Tl2PdS2 [Cmc2_1]
functional: PET-OMat-S (machine-learned potential)
unit cell volume (20 atoms): 515.4 Å³

SrCuSF [P4/nmm]
functional: r2SCAN+rVV10
unit cell volume: 132.0 Å³
number of atoms in the cell: 8

Bi2PoTeSe [P2/m]
functional: r2SCAN+D4
unit cell volume (10 atoms): 338.8 Å³

Cs2(NO2)(NO3) [Ima2]
functional: r2SCAN
unit cell volume (36 atoms): 691.6 Å³

ScHf3Ta2 [P-62m]
functional: rMS-RPBEl
unit cell volume (Z = 1): 125.1 Å³

ZnBr2 [I41/acd]
functional: RPBE
remark: it relaxed far from the starting structure
unit cell volume (Z = 32): 4031 Å³
volume per atom: 41.99 Å³

NiAs-type TiSb
functional: r2SCAN
unit cell volume: 88.18 Å³
number of atoms in the cell: 4

GaAl3BAs5 [R3m]
functional: SevenNet-l3i5 (machine-learned potential)
unit cell volume (hexagonal axes): 650.6 Å³
number of atoms in the cell: 30

In2GaAlN4 [Fmm2]
functional: PET-OMat-S (machine-learned potential)
unit cell volume: 430.8 Å³
number of atoms in the cell: 32
volume per atom: 13.46 Å³

half-Heusler LiInGe
functional: LDA
unit cell volume (12 atoms): 241.8 Å³
volume per atom: 20.15 Å³

CoAgAl [P3m1]
functional: EAM (force field)
unit cell volume (6 atoms): 89.77 Å³

BaSr2As2 [P-3m1]
functional: MACE-MPA-0 (machine-learned potential)
unit cell volume (Z = 1): 181.2 Å³
volume per atom: 36.24 Å³

RbNaSiS3 [P-1]
functional: r2SCAN+rVV10
unit cell volume: 306.6 Å³
number of atoms in the cell: 12

LaAlSe3 [R-3c]
functional: r2SCAN
unit cell volume (hexagonal axes): 718.0 Å³
number of formula units Z: 6

Ga2AlN3 [R3]
functional: rVV10
unit cell volume (hexagonal axes): 416.4 Å³
number of atoms in the cell: 36

Ti2TaCd [Fm-3m]
functional: MACE-MPA-0 (machine-learned potential)
unit cell volume: 280.6 Å³
number of atoms in the cell: 16
volume per atom: 17.53 Å³

MoB6O12 [R-3]
functional: r2SCAN+rVV10
unit cell volume (hexagonal axes, Z = 3): 613.3 Å³
volume per atom: 10.76 Å³

NiPt2InTe2 [P63/mmc]
functional: r2SCAN
unit cell volume (12 atoms): 240.4 Å³
volume per atom: 20.03 Å³

PaMnGe [C2/m]
functional: r2SCAN
unit cell volume: 215.6 Å³
number of formula units Z: 4

KCdAs [P4/nmm]
functional: HSEsol
unit cell volume (Z = 2): 160.5 Å³

Pd3Zn [P6_3/mmc]
functional: PBE
unit cell volume: 120.1 Å³
number of atoms in the cell: 8

InGa2SbAs2 [P3m1]
functional: PBEsol
unit cell volume: 159.3 Å³
number of formula units Z: 1

Tl2SeS [P4/mbm]
functional: r2SCAN+rVV10
unit cell volume: 434.1 Å³
number of formula units Z: 4

Li3FeN2 [I-42d]
functional: r2SCAN+rVV10
unit cell volume (Z = 4): 214.6 Å³
volume per atom: 8.940 Å³